Simulation summary

baddeleyite-type TiO₂ (0 1 0) surface in P2₁/c, No. 14, slab thickness = 9.7 Å by DFT-LDA → surface electron affinity 2.47 eV [experiment: TiO2 (rutile, P42/mnm): surface electron affinity = 3.9 eV (approximate)]
tetragonal Bi₂Sr₅O₂ (1 0 2) surface in P4/mmm, No. 123, top layer half a layer of Sr, then Sr and Sr, from the bulk band edges by r2SCAN+rVV10 → surface electron affinity 1.23 eV
monoclinic Ir₂La₅O₁₂ (0 0 1) surface in C2/m, No. 12, top layer half a layer of Ir, then 2 O, from the bulk band edges by HSE06 hybrid DFT → surface electron affinity 5.06 eV
monoclinic Al₂GaBiO₆ (1 1 0) surface in C2/c, No. 15, top layer O, then Bi, from the bulk band edges by r2SCAN meta-GGA → surface electron affinity 3.02 eV
tetragonal ordered Ge₀.₇₅Si₀.₂₅ (1 0 0) surface in P4̄m2, No. 115, top layer 2 Ge, then GeSi, from the bulk band edges by r2SCAN meta-GGA → surface electron affinity 4.25 eV
tetragonal Mg₃CaSiN₄ (0 0 1) surface in I4₁/a, No. 88, top layer Ca, then N, from the bulk band edges by r2SCAN meta-GGA → surface electron affinity 0.28 eV
ilmenite-type ZnGeO₃ (0001) surface in R3̄, No. 148, top layer Zn, then 3 O, from the bulk band edges by r2SCAN meta-GGA → surface electron affinity 3.51 eV
inverse spinel CuGa2O4 in Imma, (100) surface, ending in half a plane of CuO2 over Ga2O2, from the bulk band edges by r2SCAN meta-GGA → surface electron affinity 5.00 eV
BiTaO4 in P-1, (01-1) surface, ending in O over O and TaO, from the bulk band edges by HSE06 hybrid DFT → surface electron affinity 3.29 eV
AgInSeS in Cc, (11-1) surface, ending in Se over In, from the bulk band edges by r2SCAN+rVV10 → surface electron affinity 5.10 eV
tetragonal ZnNa₂SiSe₄ (1 0 0) surface in I4̄, No. 82, slab thickness = 16.6 Å by DFT (PBEsol) → surface electron affinity 3.58 eV
orthorhombic SrBa₂O₃ (0 1 0) surface in Fddd, No. 70, top layer SrBa2O3, then SrBa2O3, from the bulk band edges by r2SCAN meta-GGA → surface electron affinity 0.78 eV
trigonal VAlInF₆ (0001) surface in P312, No. 149, top layer half a layer of In, then 3 F, from the bulk band edges by r2SCAN+U → surface electron affinity 2.01 eV
epsilon-Bi₂O₃ (1 1 0) surface, top layer BiO, then BiO and 2 O, from the bulk band edges by HSE06 hybrid DFT → surface electron affinity 2.42 eV
hexagonal NaCs₂C₆N₉ (112̄0) surface in P6₃/m, No. 176, top layer N, then half a layer of C₄N₄, half a layer of C₄N₄, N and N, from the bulk band edges by r2SCAN meta-GGA → surface electron affinity 1.86 eV
triclinic TiZnO₃ (1 1 0) surface in P1̄, No. 2, slab thickness = 11.7 Å by DFT (PBEsol) → surface electron affinity 3.09 eV
CdHg2Se2Te in Cmc21, (100) surface, 6.6 Å film by DFT (PBEsol) → surface electron affinity 4.12 eV
KClO3 in Pnma, (011) surface, ending in O over O and Cl, from the bulk band edges by r2SCAN meta-GGA → surface electron affinity 0.79 eV
trigonal SrSiV₂O₈ (101̄0) surface in P3̄, No. 147, slab thickness = 9.2 Å by r2SCAN meta-GGA → surface electron affinity 5.54 eV
C2H2AgClN2S2 in P212121, (010) surface, ending in H over S, N and C, from the bulk band edges by r2SCAN+rVV10 → surface electron affinity 2.97 eV
monoclinic NbAlSr₄O₈ (0 0 1) surface in P2₁/c, No. 14, top layer Sr, then O, from the bulk band edges by r2SCAN meta-GGA → surface electron affinity -0.06 eV
tetragonal ordered Cd₀.₂Hg₀.₈S₀.₂Se₀.₈ (1 0 0) surface in I4̄m2, No. 119, slab thickness = 6.4 Å by DFT-LDA → surface electron affinity 4.71 eV
monoclinic SrNaBO₃ (0 1 0) surface in P2₁/c, No. 14, top layer Na, then O, from the bulk band edges by r2SCAN meta-GGA → surface electron affinity -0.27 eV
monoclinic PdTeI₂ in P2₁/m, No. 11, two-dimensional crystal, 2L by HSE06+D3(BJ) → surface electron affinity 5.53 eV